First-principles data

monoclinic hafnia, Sr$_{\mathrm{Hf}}$–Sc$_{\mathrm{Hf}}$ | DFT-HSE06 (remark: the host may rearrange around Sc_Hf–Sr_Hf(0); the host may rearrange around Sr_Hf(0)) | binding energy of the complex (energy released on pairing) for neutral defects: 0.98 eV
tetragonal germania, V$_{\mathrm{Ge}}$–F$_{\mathrm{O}}$ | DFT-r2SCAN (remark: F_O–v_Ge can rearrange into a lower defect; v_Ge(-4) may not be converged; v_Ge can rearrange into a lower defect) | binding energy of the complex (energy released on pairing) for (F$_{\mathrm{O}}$–V$_{\mathrm{Ge}}$)$^{3-}$ formed from F$_{\mathrm{O}}^{+}$ + V$_{\mathrm{Ge}}^{4-}$: 2.69 eV
alpha-Al2O3 [R-3c], F on O's site next to a vacancy of Al | DFT-r2SCAN (remark: the host may rearrange around F_O–v_Al(+1); v_Al can rearrange into a lower defect) | binding energy of the complex (energy released on pairing) for (F$_{\mathrm{O}}$–V$_{\mathrm{Al}}$)$^{+}$ formed from F$_{\mathrm{O}}^{+}$ + V$_{\mathrm{Al}}^{0}$: 1.07 eV
α-quartz silica, V$_{\mathrm{Si}}$–V$_{\mathrm{O}}$ | DFT-HSE06 (remark: a lower state of v_O–v_Si(+2) may be missing; v_O–v_Si(+2) may not be converged) | binding energy of the complex (energy released on pairing) for Fermi energy at the valence band edge: 3.62 eV